First-principles data

Formula	Symmetry	Case	experimental value	Method	Remark	Result
(001)-oriented V surface	Pm3̄n	11.2 Å film	-	r2SCAN meta-GGA	-	⟨d_NN⟩ 2.408 Å; slab thickness between the outermost nuclei 9.720 Å; shortest interatomic distance 2.220 Å
AlHfTi₆	P6̄m2	-0.5% biaxial strain in the (0001) plane	-	DFT (PBEsol)	-	min. optical phonon freq. at Γ (imag. as negative) 81.53 cm⁻¹
Cr₂MnMo₃V₆	Cmmm	+2.4% uniaxial strain along [010]	-	r2SCAN meta-GGA	-	average DOS within approximately ±0.4 eV of the Fermi level 0.757 states/eV per atom; E_strain 2.907 meV per atom; longitudinal stress in uniaxial tension (+) or compression (−) 3.304 GPa
Si (110) [Fd3̄m]/Gd₂O₃ (110) [Ia3̄] heterojunction	-	-	the interface of Si with Gd2O3: valence band offset = 2.2 eV (Si's edge is the higher, film, XPS), conduction band offset = 3.1 eV (Gd2O3's edge is the higher, film, XPS)	r2SCAN+rVV10 with HSE06 band edges	4f levels left out	valence-band offset (Si minus Gd₂O₃) 3.71 eV; conduction-band offset (Si minus Gd₂O₃) -0.563 eV
Sb₂SeTe₂	P2₁/m	freestanding sheet, 3 layers	-	rVV10	-	E_vac − E_VBM 5.1 eV
SrTe₂	I4/mcm	-	-	r2SCAN+rVV10	-	calculated direct band gap 1.63 eV; calculated band gap with SOC 0.48 eV
RuNdSi₃	I4mm	-	-	r2SCAN meta-GGA	-	volume-specific absorption cross-section σ_abs/V of a small sphere in H₂O (400–700 nm) 13 μm²/μm³; volume-specific absorption cross-section σ_abs/V of a small sphere in H₂O (700–1350 nm) 4.3 μm²/μm³
CdI2-type FeI₂	-	-	a = 4.04, c = 6.75 Å (CdI2 type)	MS2	-	unit cell dimension a 3.837 Å; unit-cell parameter c 6.979 Å
BaP₂F₁₂	P4̄m2	-	-	r2SCAN meta-GGA	-	r2SCAN E_g w/o SOC 8.66 eV
MnMgTlBr₅	C2/c	-	-	r2SCAN+U+rVV10	-	conduction-band effective mass 1.30 m0
FeNiHTeO₆	P1	-	-	r2SCAN+U	not an altermagnet	spin polarisation of the current along its most favourable direction 0.00 %; maximal altermagnetic spin-splitting energy 0.00 eV; mean altermagnetic band splitting 0.000 eV
KMg₃PdAs₃O₁₂	C2/c	-	-	r2SCAN shifted to the HSE06 gap	-	589 nm refractive index for polarization 6° off the c-axis 1.74; index of refraction at 589 nm approximately perpendicular to the bc-plane 1.78; refractive index at 589 nm for light polarized along b 1.85
amorphous HfSiO4	-	Fe on Hf's site, mean over sites	-	HSE06 hybrid DFT	this method failed its lab check; a learned potential made the glass	effective U for charge state -1 2.37 eV; effective U for charge state -2 2.13 eV
La₀.₅Y₀.₅Al₀.₇₅Sc₀.₂₅O₃/YScO₃ heterojunction, coherently strained to (001)-oriented SrTiO₃	-	-	-	a dielectric-dependent hybrid+SOC	-	valence-band offset (La₀.₅Y₀.₅Al₀.₇₅Sc₀.₂₅O₃ minus YScO₃) -0.093 eV; calculated band gap of La₀.₅Y₀.₅Al₀.₇₅Sc₀.₂₅O₃ 6.891 eV; calculated band gap of YScO₃ 6.835 eV
AlMg₂AgSe₄	I4̄2m	V(Al) defect	-	HSE06 hybrid DFT	further charges may be stable	trap level E_t − E_v (0/+) 1.31 eV; trap depth E_c − E_t (0/+) 1.59 eV; trap level E_t − E_v (3-/2-) 2.17 eV; trap depth E_c − E_t (3-/2-) 0.73 eV
Nb₂BaNaO₆	P4/mmm	-	-	HSE06 hybrid DFT	-	average DOS within approximately ±0.2 eV of the Fermi level 0.156 states/eV per atom
CrAl₂Ac₃O₉	P3̄m1	-	-	r2SCAN+U	-	Curie–Weiss temperature -25 K
Co₂CaB₂	I4/mmm	-	-	r2SCAN meta-GGA	metallic, and in good metals electrons carry most of the heat	B/G 1.32; longitudinal speed of sound 6.83 km s⁻¹; transverse sound velocity 4.19 km s⁻¹; Debye velocity 4.63 km s⁻¹; Debye characteristic temperature 596 K; minimum lattice thermal conductivity 1.6 W m-1 K-1
Na₂CsAs	Fm3̄m	-	-	DFT (PBEsol)	-	min. optical phonon freq. at Γ (imag. as negative) 61.65 cm⁻¹; birefringence (n_e − n_o) 0.000
GeTe (112̄0) [R3m]/CaMg₂As₂ (101̄1) [P3̄m1] heterojunction	-	-	-	r2SCAN+rVV10 with HSE06 band edges	-	conduction-band offset (GeTe minus CaMg₂As₂) -1.23 eV
Bi₂ZnBa₇O₂	I4/mmm	-	-	r2SCAN+rVV10	-	heat of formation -1.5 eV per atom
CsLiSrCl4	P21/m	-	-	HSE06 hybrid DFT	-	calculated E_g 6.5 eV
IrLaLi₂H₈	P3̄	-	-	HSE06 hybrid DFT	-	calculated E_g 3.0 eV
GaBi₃S₆	Cmc2₁	N(S) defect, site 8b at 0.16 0.24 0.78, in the growth that favours it most	-	r2SCAN+rVV10 with HSE06 band edges	-	formation energy at the VBM for charge state +3 1.44 eV; formation energy at the VBM for charge state +2 1.62 eV; formation energy at the VBM for charge state +1 2.03 eV; formation energy at the VBM for charge state -1 3.79 eV